Within r2SCAN+rVV10, KTlZrS₃ in P2₁/m is found to have a Zr–S nearest-neighbor distance of 2.46 angstrom, a Tl–S nearest-neighbor distance of 2.96 angstrom and a K–S nearest-neighbor distance of 3.13 angstrom.

Within r2SCAN, YRhPtAu in Pmmm is found to have a Pt–Au nearest-neighbor distance of 2.88 angstrom and an Y–Rh nearest-neighbor distance of 2.88 angstrom.

C₃₈H₃₂Cl₄Si₂ in P-1 was studied in r2SCAN+rVV10, where its C–H nearest-neighbor distance equals 1.08 angstrom, its shortest C–C distance equals 1.21 angstrom, its C–Cl nearest-neighbor distance equals 1.74 angstrom and its Si–C nearest-neighbor distance equals 1.83 angstrom.

Within r2SCAN+rVV10, C₁₅H₁₆AgN₃O₃S in P-1 is found to have a N–H nearest-neighbor distance of 1.02 angstrom, a C–H nearest-neighbor distance of 1.08 angstrom, a C–O nearest-neighbor distance of 1.22 angstrom, a C–N nearest-neighbor distance of 1.34 angstrom, a shortest C–C distance of 1.38 angstrom and a C–S nearest-neighbor distance of 1.76 angstrom.

Within r2SCAN, Ag₈SiS₆ in Pna2₁ is found to have a Si–S nearest-neighbor distance of 2.13 angstrom and an Ag–S nearest-neighbor distance of 2.44 angstrom.

Ta3WMo in C2/m was studied in r2SCAN, where its shortest W–W distance equals 2.68 angstrom and its Ta–Mo nearest-neighbor distance equals 2.71 angstrom.

Hf₂IrGe in P2₁/m was studied in r2SCAN, where its Ir–Ge nearest-neighbor distance equals 2.63 angstrom and its Hf–Ir nearest-neighbor distance equals 2.70 angstrom.

Within r2SCAN+rVV10, C8H12N8O5 in P-1 is found to have a H–O nearest-neighbor distance of 0.97 angstrom, a H–N nearest-neighbor distance of 1.01 angstrom, a C–H nearest-neighbor distance of 1.08 angstrom, a C–O nearest-neighbor distance of 1.23 angstrom, a C–N nearest-neighbor distance of 1.32 angstrom and a shortest C–C distance of 1.35 angstrom.

Within r2SCAN+U, Ni₁₅Ti₄O₂₄ in P-3m1 is found to have a Ti–O nearest-neighbor distance of 1.83 angstrom and a Ni–O nearest-neighbor distance of 1.88 angstrom.

Ba2PdPt2 in C2/c was studied in r2SCAN, where its Pd–Pt nearest-neighbor distance equals 2.73 angstrom and its Ba–Pt nearest-neighbor distance equals 3.13 angstrom.

Within r2SCAN, ZrAgAl in P-6m2 is found to have an Ag–Al nearest-neighbor distance of 2.60 angstrom and a Zr–Al nearest-neighbor distance of 3.05 angstrom.

Cu₅Zn₂Ga₂ in C2/m was studied in r2SCAN, where its Cu–Ga nearest-neighbor distance equals 2.41 angstrom, its Cu–Zn nearest-neighbor distance equals 2.42 angstrom and its shortest Cu–Cu distance equals 2.52 angstrom.

Within r2SCAN+U, Fe2V3O8 in Cmc21 is found to have a V–O nearest-neighbor distance of 1.78 angstrom and a Fe–O nearest-neighbor distance of 1.90 angstrom.

Within r2SCAN+U, RaGd₂CoO₅ in Immm is found to have a Co–O nearest-neighbor distance of 1.90 angstrom, a Gd–O nearest-neighbor distance of 2.29 angstrom and a Ra–O nearest-neighbor distance of 2.95 angstrom.

Mg₂NbPd₈ in C2/m was studied in r2SCAN, where its Mg–Pd nearest-neighbor distance equals 2.67 angstrom, its Nb–Pd nearest-neighbor distance equals 2.72 angstrom and its shortest Pd–Pd distance equals 2.74 angstrom.

MgZrTi in P4/nmm was studied in r2SCAN, where its shortest Ti–Ti distance equals 2.88 angstrom, its shortest Mg–Mg distance equals 3.02 angstrom and its Zr–Ti nearest-neighbor distance equals 3.02 angstrom.

Within r2SCAN, LaAuZn₂ in F-43m is found to have an Au–Zn nearest-neighbor distance of 3.01 angstrom, a La–Au nearest-neighbor distance of 3.01 angstrom and a La–Zn nearest-neighbor distance of 3.01 angstrom.

Within r2SCAN, Sc₄Au₅In in P4/mmm is found to have a Sc–Au nearest-neighbor distance of 2.83 angstrom and an Au–In nearest-neighbor distance of 3.04 angstrom.

Ba₄PdZn in C2/c was studied in r2SCAN, where its Ba–Pd nearest-neighbor distance equals 3.19 angstrom and its Ba–Zn nearest-neighbor distance equals 3.44 angstrom.

CsLiHgSe₂ in I-4m2 was studied in r2SCAN+rVV10, where its Hg–Se nearest-neighbor distance equals 2.68 angstrom, its Li–Se nearest-neighbor distance equals 2.68 angstrom and its Cs–Se nearest-neighbor distance equals 3.73 angstrom.

CaSc₃Zr₂N₆ in C2/m was studied in r2SCAN, where its Zr–N nearest-neighbor distance equals 2.19 angstrom, its Sc–N nearest-neighbor distance equals 2.21 angstrom and its Ca–N nearest-neighbor distance equals 2.38 angstrom.

LiAgMoCl6 in P-31c was studied in r2SCAN+U, where its Mo–Cl nearest-neighbor distance equals 2.40 angstrom, its Li–Cl nearest-neighbor distance equals 2.54 angstrom and its Ag–Cl nearest-neighbor distance equals 2.74 angstrom.

Ni₈RhIr₂ in C2/m was studied in r2SCAN, where its shortest Ni–Ni distance equals 2.47 angstrom, its Ni–Ir nearest-neighbor distance equals 2.50 angstrom and its Ni–Rh nearest-neighbor distance equals 2.53 angstrom.

NiRu₄Ga₅ in P4/mmm was studied in r2SCAN, where its Ni–Ga nearest-neighbor distance equals 2.54 angstrom and its Ru–Ga nearest-neighbor distance equals 2.55 angstrom.

SrSb₃ in C2/m was studied in r2SCAN+rVV10, where its shortest Sb–Sb distance equals 2.85 angstrom and its Sr–Sb nearest-neighbor distance equals 3.37 angstrom.

Within r2SCAN, NiZr2N2 in I4/mmm is found to have a Ni–N nearest-neighbor distance of 1.91 angstrom and a Zr–N nearest-neighbor distance of 2.24 angstrom.

Within r2SCAN+U, NiCoFeO₄ in Imma is found to have a Fe–O nearest-neighbor distance of 1.86 angstrom, a Co–O nearest-neighbor distance of 1.92 angstrom and a Ni–O nearest-neighbor distance of 2.01 angstrom.

γ-Ge3N4 in Fd-3m was studied in r2SCAN, where its Ge–N nearest-neighbor distance equals 1.89 angstrom.

Within r2SCAN, TiTa2Mo3 in P4/mmm is found to have a Ti–Mo nearest-neighbor distance of 2.76 angstrom and a Ta–Mo nearest-neighbor distance of 2.77 angstrom.

ZnInPS in R3m was studied in r2SCAN, where its Zn–P nearest-neighbor distance equals 2.34 angstrom, its Zn–S nearest-neighbor distance equals 2.45 angstrom and its In–P nearest-neighbor distance equals 2.49 angstrom.

Within r2SCAN, Zr6Co2Ga in Immm is found to have a shortest Co–Co distance of 2.52 angstrom, a Zr–Co nearest-neighbor distance of 2.54 angstrom and a Zr–Ga nearest-neighbor distance of 2.83 angstrom.

Within r2SCAN+U, CsNp₃O₉ in P-1 is found to have a Np–O nearest-neighbor distance of 1.91 angstrom and a Cs–O nearest-neighbor distance of 3.49 angstrom.